Simulation summary

When a Nb-on-Si substitution in melt-quenched amorphous Si3N4 (mean over sites) is calculated with HSE06 hybrid DFT (remark: this method missed its lab check in oxides; a learned potential made the glass), the vertical transition level (-1 → 0) relative to the valence band maximum is 1.50 eV and the Ec − E_vert(-1→0) is 2.72 eV.
We ran r2SCAN meta-GGA on Sc6ReO12 (space group R-3) and found that its elastic shear modulus is 71.8 GPa, its tensile modulus is 190 GPa, its lateral contraction ratio ν is 0.32, its crystal density is 5.01 g/cc, its B is 179 GPa and its universal anisotropic index is 1.2.
When C30H22Cl4CuN8O4 (space group P-1) is calculated with r²SCAN+rVV10, the elastic modulus c44 is 7.7 GPa, the elastic modulus c55 is 9.0 GPa, the elastic modulus c66 is 13.3 GPa, the elastic modulus c14 is -1.8 GPa, the elastic modulus c15 is 0.1 GPa and the elastic modulus c16 is -2.7 GPa.
When NpHI6 (space group C2/m) is calculated with r²SCAN+rVV10 shifted to the HSE06 gap, the calculated optical absorption onset relative to Eg is 0.12 eV, the threshold energy for direct absorption of 10 per micrometer is 1.28 eV, the absorption coefficient at 589 nm from direct transitions is 13 per μm and the theoretical maximum power conversion efficiency of a 0.5 μm thick solar cell from direct absorption is 12.8 %.